## Pt2Fe5 [C2/m]
DFT-PBEsol results
conventional cell volume: 174.9 Å³
number of atoms in the cell: 14

## SnGaPbH [P3m1]
MACE-MPA-0 (machine-learned potential) results
conventional cell volume: 87.14 Å³
number of atoms in the cell: 4

## NbB3 [C2/c]
DFT-r2SCAN results
conventional cell volume: 276.8 Å³
number of atoms in the cell: 32

## Cu2SnIn [P-6m2]
PET-OMat-S (machine-learned potential) results
conventional cell volume: 76.81 Å³
number of atoms in the cell: 4
volume per atom: 19.20 Å³

## TaAlBa2O6 [P4/mmm]
PET-OMat-S (machine-learned potential) results
conventional cell volume: 132.4 Å³
number of formula units Z: 1
volume per atom: 13.24 Å³

## Mg2PI [R3m]
PBE+D3(BJ) results
conventional cell volume (hexagonal axes, Z = 3): 348.5 Å³
volume per atom: 29.04 Å³

## PdSn2 [I41/acd]
DFT-PBEsol results
conventional cell volume (48 atoms): 1027 Å³
volume per atom: 21.39 Å³

## Zn5Gd4Ge6 [Cmc21]
DFT-r2SCAN results
conventional cell volume (60 atoms): 1214 Å³
volume per atom: 20.23 Å³